DFT results

According to AMSET without the carriers' screening of phonons (r2SCAN's bands fitted to HSE06's, with spin-orbit coupling), InAuZn2Te4 (space group I-42m, No. 121) (temperature: 600, bands: hse06, carriers: holes, doping: 19) has a Seebeck coefficient calculated with AMSET at 600 K and a hole concentration of 10¹⁹ cm⁻³ of 345 μV K⁻¹, an AMSET power factor S²σ at optimal hole doping at 600 K of 17.3 μW/(cm K²), a p-type PF_max (AMSET, best axis, 600 K) of 17.8 μW/(cm K²), an AMSET p-type PF_best/PF_worst at 600 K and the optimal doping for the best axis of 1.1 and a dimensionless figure of merit at 600 K, optimized over hole concentration, for an assumed phonon thermal conductivity of 0.66.